Computed values

[SevenNet-0 (machine-learned potential)] ScPtAg2 [No. 123]: unit cell volume = 70.55 Å³, number of atoms in the cell = 4
[PBEsol] fluorite-type CoSi2 [No. 225]: conventional cell volume (Z = 4) = 151.1 Å³, volume per atom = 12.59 Å³
[EAM (force field)] Fe3Pt2Ni5 [No. 12]: volume of the conventional unit cell (20 atoms) = 230.3 Å³
[MACE-MPA-0 (machine-learned potential)] Ir4Mn [R-3m] (remark: not the ground state): volume of the conventional unit cell (hexagonal axes) = 210.2 Å³, number of formula units Z = 3, volume per atom = 14.01 Å³
[PBEsol] hexagonal close-packed Zr: cell volume V (2 atoms) = 44.95 Å³
[PET-MAD-S 1.6 (machine-learned potential)] AlB2As3 [No. 156]: unit cell volume (6 atoms) = 99.51 Å³
[SOGGA] Ta3W2Ni [No. 123]: unit cell volume = 94.27 Å³, number of atoms in the cell = 6
[MS2] AlBAs2 [No. 115]: unit cell volume = 72.10 Å³, number of formula units Z = 1